First-principles data

Calculations on CsLuCdTe3 (cesium lutetium cadmium telluride) (space group Cmcm) with HSE06 + spin-orbit coupling yield an intrinsic conductivity per unit relaxation time (σ/τ) at T = 900 K of 3.8e-05 ×10¹⁸ per Ω m s.